Calculated properties

With HSE06, we obtain for Au interstitial migration in cubic InP (No. 216) (zinc-blende, charge state +1) a migration barrier in all three dimensions of 0.65 eV.
With PET-OMat-S (machine-learned potential), we obtain for tetragonal Cu8Ga (No. 139) a cell volume per atom of 12 Å3/atom.
With r2SCAN, we obtain for triclinic Yb2SiO4(CO3) (No. 2) a formation energy of -2.9 eV atom⁻¹.
With r2SCAN+rVV10, we obtain for a-Hf–Al–Zr–O–N (19.5 at.% Hf, 11.5 at.% Al, 8.8 at.% Zr, 33.1 at.% O and 27.1 at.% N) (remark: a learned potential made the glass) a dens. of 7.335 g/cc, an E of 159.754 GPa, a mean coordination of the cations of 5.420, a mean bond distance of 2.076 Å and a formation energy relative to the pure elements of -2.622 eV atom⁻¹.
With r2SCAN+rVV10, we obtain for Na2MnTe2 (Ibam) (at 300 K) a size of cubic forces relative to harmonic forces in per cent for classical thermal motion of 25, a 100 × τ_4ph⁻¹/τ_total⁻¹ for heat-carrying modes of 17 and a 100 × κC/(κP + κC) of 7.
Calculations on orthorhombic LiCdPaS4 (No. 74) with HSE06 yield a calculated Eg (direct) of 2.47 eV, a calculated band gap with SOC of 2.27 eV and a calculated min. direct gap (incl. SOC) of 2.28 eV.
Calculations on LiBS2O8 (Pc) with r2SCAN yield a number of 2p electrons per boron atom in filled states of 1.1, a centre of gravity of the occupied B 2p states with respect to the top of the valence band of -7.53 eV, a number of 3p electrons per sulfur atom in filled states of 1.3, a centre of gravity of the occupied S 3p states with respect to the top of the valence band of -6.30 eV, a number of 2p electrons per oxygen atom in filled states of 4.9 and a centre of gravity of the occupied O 2p states with respect to the top of the valence band of -2.88 eV.
Calculations on orthorhombic Gd2VAsO8 (No. 51) (periodic 2/2 multilayer) with r2SCAN yield a largest local magnetic moment (spin contribution) of 6.754 Bohr magnetons.
Calculations on tetragonal Ba2AuAl7 (No. 115) with r2SCAN yield an ε2^inter(0.5 eV) of 48, an ε2^inter(0.75 eV) of 36, an ε2^inter(1 eV) of 27, an ε2^inter(1.25 eV) of 22, an ε2^inter(1.5 eV) of 20 and an ε2^inter(2 eV) of 29.
Calculations on trigonal WSeS (No. 164) with r2SCAN+rVV10 yield an electron DOS mass mde of 1.5 mₑ, a conduction-band effective DOS at 300 K of 4.8e+19 cm^-3, a spacing of the two lowest CBs of 0.00 eV, an effective hole mass of 0.77 mₑ, a mdh* of 0.77 mₑ and an effective density of states at the valence band edge at 300 K of 1.7e+19 cm^-3.
Calculations on rhombohedral GeNb(PO4)3 (No. 161) with r2SCAN yield a number of 4s electrons per germanium atom in filled states of 0.5, a centre of gravity of the occupied Ge 4s states with respect to the top of the valence band of -9.98 eV, a number of 4p electrons per germanium atom in filled states of 1.0, a centre of gravity of the occupied Ge 4p states with respect to the top of the valence band of -6.74 eV, a number of 4d electrons per niobium atom in filled states of 2.5 and a centre of gravity of the occupied Nb 4d states with respect to the top of the valence band of -4.69 eV.
With r2SCAN, we obtain for tetragonal YAlGe2 (No. 139) an ε2^inter(3 eV) of 25 and an ε2^inter(5 eV) of 11.
With HSE06, we obtain for a native S interstitial (S_{i}) in monoclinic PdGeS3 (No. 12) (remark: further charges may be stable) a (2+/0) level relative to the valence band maximum of 0.16 eV and a (2+/0) level's depth below the conduction band minimum of 2.06 eV.
With r2SCAN with HSE06 band edges, we obtain for a N atom occupying an O lattice site (N_{O}) in scheelite-type SrWO4 (at the defect's most favorable μ limit) (remark: further charges may be stable) a formation energy (EF = Eg/2) of 2.11 eV.
With r2SCAN+U, we obtain for monoclinic Mo(PO4)F (No. 12) (remark: Some of its fitted couplings may be false, so none of these values can be relied on) an average spin moment per Mo atom including induced moments of 2 Bohr magnetons.
With r2SCAN, we obtain for monoclinic CaYRhGe2 (No. 12) (remark: metallic, and in good metals electrons carry most of the heat) a Pugh's ductility index (B/G) of 1.57, a compressional wave velocity of 5.10 km s⁻¹, a transverse sound velocity of 3.00 km s⁻¹, a mean acoustic wave velocity of 3.32 km s⁻¹, a ΘD of 358 K and a minimum lattice thermal conductivity of 0.81 W/(m·K).
With r2SCAN + spin-orbit coupling, we obtain for holes in the valence band of tetragonal RuGa3 (No. 136) (remark: The undoped crystal's own electrons and holes change the coefficient by 10 μV/K or more up to 10¹⁸ per cm³ at 600 K and up to 10¹⁹ at 900 K, and the second set's often at heavier doping and lower temperature too. Those values hang on the gap, and on giving electrons and holes the same relaxation time. HSE06 gives these bands a gap of 0.80 eV) a thermopower at 300 K for a doping level of 1e+18 cm⁻³ of 479 uV/K, a thermopower at 300 K for a doping level of 1e+19 cm⁻³ of 285 uV/K, a thermopower at 300 K for a doping level of 1e+20 cm⁻³ of 118 uV/K and a thermopower at 300 K for a doping level of 1e+21 cm⁻³ of 47 uV/K.
With r2SCAN, we obtain for trigonal W3Re2B4C3 (No. 156) a modulus of elasticity in shear of 294.1 GPa and an E of 701 GPa.
Calculations on kyawthuite (BiSbO4) (C2/c) with r2SCAN yield a mean Bi on-site force constant of 170 N/m, a mean Sb on-site force constant of 531 N/m and a mean O on-site force constant of 197 N/m.
Calculations on C23H30O9 (P1) with r2SCAN+rVV10 yield a C24 of -0.1 GPa, a C25 of -1.8 GPa, a C26 of -1.6 GPa, a C34 of -0.9 GPa, a C35 of -0.1 GPa and a C36 of 0.6 GPa.
Calculations on NaSrRu3As3 (P4/nmm) with r2SCAN+rVV10 yield a modulus of elasticity in shear of 39 GPa and an E of 101 GPa.
With r2SCAN+U, we obtain for La4Ni3O10 (Cmce) (remark: has imaginary modes) a min. phonon freq. (imag. as negative) of -48 cm^-1.
With r2SCAN, we obtain for the (111) surface of GaTi4S8 (F-43m) (ending in Ga over 4 S and, on the other side, ending in Ti over 3 S) a surface energy averaged over both terminations of 0.63 J/m2 and an average isotropic surface stress (positive = tensile) of -0.1 N/m.
Calculations on Sr2AlNbO6 (Fm-3m) (+1.5% uniaxial strain along [111]) with PBEsol (remark: without LO-TO splitting) yield a highest-frequency Γ mode without LO–TO splitting of 829 cm^-1.
With r2SCAN, we obtain for tetragonal Cu4ZnS4 (No. 121) a mean Bader atomic volume of copper of 12.9 Å^3, a mean Bader atomic volume of zinc of 10.8 Å^3 and a mean Bader atomic volume of sulfur of 22.3 Å^3.
Calculations on InPSe2S2 (P1) (at 600 K) with r2SCAN+rVV10 yield a lattice heat conductivity of 1.4 W/(m·K), a lattice thermal conductivity without isotope scattering of 1.4 W/(m·K), a phonon thermal conductivity κph in grains of size 100 nm of 1.0 W/(m·K), a phononic thermal diffusivity of 0.89 mm²/s, an isochoric heat capacity per unit volume of 1.55 MJ/(m³ K) and a heat-capacity-weighted anharmonic phonon linewidth as a percentage of frequency of 3.4.
With r2SCAN+rVV10, we obtain for a-La–Hf–O (22.6 at.% La, 14.5 at.% Hf and 62.9 at.% O) (remark: a learned potential made the glass) an electronic contribution to the dielectric constant of 4.26 and a static permittivity εs of 24.4.
Calculations on trigonal Ga7AlTeSe7 (No. 156) with HSE06+D3 yield an a of 3.798 Å, a length of lattice vector c of 33.09 Å, a crystallographic density Dx of 4.801 g/cc, an average distance from each atom to its closest neighbor of 2.467 Å, a d_min(Al–first shell) of 2.455 Å and a longest Al bond length in the first coordination shell of 2.496 Å.
With HSE06 + spin-orbit coupling, we obtain for an In0.5625Ga0.4375As/In0.6875Ga0.3125As heterostructure, coherently strained to (001)-oriented InP a conduction-band offset (In0.6875Ga0.3125As minus In0.5625Ga0.4375As) of -0.0810 eV, a valence-band offset (In0.5625Ga0.4375As minus In0.6875Ga0.3125As) of -0.0424 eV, a calculated band gap Eg of In0.5625Ga0.4375As of 0.601 eV and a calculated band gap Eg of In0.6875Ga0.3125As of 0.477 eV.
With r2SCAN, we obtain for monoclinic RbEu2F8 (No. 12) an electric field gradient Vzz at Rb of -0.70 ×10²¹ V/m², a Rb-site field-gradient asymmetry parameter of 0.47, a magnitude of e²qQ/h at the Rb site of 2.25 MHz and a highest NQR transition frequency for Rb of 1.17 MHz.
Calculations on tetragonal GeSe2 (No. 122) with r2SCAN yield a κ_lat along the a axis at 300 K from the phonon Boltzmann equation in r2SCAN of 3.42 W/(m·K), a lattice thermal cond. κ_latt ∥ b (T = 300 K, r2SCAN, Boltzmann eq.) of 3.42 W/(m·K), a lattice thermal conductivity κL in the c direction at 300 K from the phonon BTE with the r2SCAN functional of 4.57 W/(m·K), a phonon mean free path at 50% cumulative lattice thermal conductivity at 300 K (BTE, r2SCAN) of 29.2 nm, a κL (avg., isotopically pure, 300 K, r2SCAN-BTE) of 3.93 W/(m·K) and a 4-phonon to total scattering rate ratio for heat-carrying modes (phonon BTE, r2SCAN, 300 K) of 13.9 %.
With PBEsol+SOC, we obtain for tetragonal UCoP2 (No. 129) a D(E) averaged from about 0.2 eV below to about 0.2 eV above EF of 1.663 states/eV per atom, a largest local magnetic moment (spin contribution) of 0.957 Bohr magnetons and a largest magnitude of the atomic orbital moment μL of 1.136 Bohr magnetons.